{"compound": "S4SnZr", "space_group": "P-4m2, tetragonal", "method": "MACE-MPA-0 (machine-learned potential)", "cell volume (6 atoms) [Å³]": 133.4}
{"compound": "C15 Co2Hf", "space_group": "Fd-3m, cubic", "method": "vdW-DF-cx", "cell volume [Å³]": 311.3, "number of atoms in the cell": 24}
{"compound": "Ag2Ba3Sb4", "space_group": "C2/m, monoclinic", "method": "DFT (PBEsol)", "cell volume [Å³]": 574.1, "number of formula units Z": 2, "volume per atom [Å³]": 31.89}
{"compound": "MgO4Te", "space_group": "I-4, tetragonal", "method": "MACE-MPA-0+D3(BJ) (machine-learned potential)", "cell volume [Å³]": 249.1, "number of atoms in the cell": 12, "volume per atom [Å³]": 20.76}
{"compound": "α-cristobalite O2Si", "method": "PET-MAD-S 1.6 (machine-learned potential)", "cell volume (Z = 4) [Å³]": 172.4, "volume per atom [Å³]": 14.37}
{"compound": "Pd3Rh3ScY5", "space_group": "Imm2, orthorhombic", "method": "r²SCAN+SOC", "cell volume (Z = 2) [Å³]": 481.9}
{"compound": "AuTe4Tl", "space_group": "P2/c, monoclinic", "method": "r²SCAN+rVV10", "cell volume (12 atoms) [Å³]": 408.1}
{"compound": "Li2SO4·H2O", "space_group": "P21, monoclinic", "method": "r²SCAN0", "cell volume [Å³]": 201.4, "number of atoms in the cell": 20}